Simulation summary

Na2CuHgCl6 (P1); r²SCAN+rVV10; energy separation to the next valence band of the same spin 0.16 eV
triclinic Cu5Mn2(PO4)4(OH)2 (P-1); r²SCAN+U; energy separation to the next valence band of the same spin 0.04 eV
Sr2ScBi2 (Ibam); r²SCAN+rVV10; energy separation to the next valence band of the same spin 0.00 eV
orthorhombic K2Fe2O(C2O4)2Cl2·4H2O (Fdd2); r²SCAN+U+rVV10; energy separation to the next valence band of the same spin 0.00 eV